AgGaO2 in C2/m
functional: PET-OMAD-S (machine-learned potential)
mean linear thermal expansivity at room temperature: 7.954 ppm/K
Gruneisen gamma at room temperature: 1.226
isobaric heat capacity Cp at room temperature: 81.00 J/(mol K)
standard entropy at 298.15 K: 92.24 J/(mol K)

half-Heusler ScPtSb in F-43m
functional: PET-OMAD-S (machine-learned potential)
mean linear thermal expansivity at room temperature: 8.532 ppm/K
Gruneisen gamma at room temperature: 1.539
isobaric heat capacity Cp at room temperature: 71.79 J/(mol K)
standard entropy at 298.15 K: 105.45 J/(mol K)

CsI in Fm-3m
functional: PBEsol
mean linear thermal expansivity at room temperature: 40.58 ppm/K
isobaric heat capacity Cp at room temperature: 52.64 J/(mol K)
standard entropy at 298.15 K: 126.20 J/(mol K)
lab value: CsI (Pm-3m): linear thermal expansion coefficient 50 10⁻⁶/K (298 to 323 K), heat capacity 51.55 J/(mol K) (298 K), standard entropy 127 J/(mol K) (298 K)

tetragonal Pt4SO3 in I-42m
functional: PBEsol
mean linear thermal expansivity at room temperature: 4.665 ppm/K
Gruneisen gamma at room temperature: 1.026
isobaric heat capacity Cp at room temperature: 161.36 J/(mol K)
standard entropy at 298.15 K: 193.84 J/(mol K)